TaNiPt (C2/m), at 4.5 GPa | MS2 (remark: doubtful: the average over energy may be far from the value at the Fermi level itself, and can even change the other way) | electronic density of states near the Fermi level (within about 0.4 eV) 0.463 states/eV per atom
intermetallic Mn2Pd5Pt2 (P-1, no. 2) | r²SCAN | D(EF) with spin-orbit interaction 0.82 per eV per atom
intermetallic Y6Ni2Ir (Immm, no. 71) | r²SCAN | volume 23.7 Å³/atom
FeV3O8 (iron vanadium oxide) (C2, no. 5) | r2SCAN+U | Fe-site Vzz 0.53 ×10²¹ V/m² | Fe quadrupolar asymmetry parameter ηQ 0.05
KNiAl2(PO4)3·2H2O (C2/c, no. 15), at a temperature of 300 K | r2SCAN+U | phonon frequency below which 90% of the heat is carried for a grain size of 100 nm 380 1/cm
MgC20N2F28 (P-1, no. 2) | r2SCAN+rVV10 | hole effective mass mh* at 20° from [001] 35 m0
Y6InSe3S2 (C2/m, no. 12) | r²SCAN | average Bader volume per Y atom 16.3 Å^3 | average Bader volume per In atom 37.5 Å^3 | average Bader volume per Se atom 32.2 Å^3 | average Bader volume per S atom 28.4 Å^3
intermetallic Sr2Pt3InGa4 (P-4m2, no. 115) | r²SCAN | bare Drude plasma energy 4.84 eV | smallest principal Drude plasma energy ħω_p 2.92 eV | energy of the lowest-lying plasmon 12.78 eV | Q_LSP (−ε′/ε″) at 633 nm 0.62 | solar absorptance αs (opaque) 35 % | visible light transmittance of a 10 nm film 32 %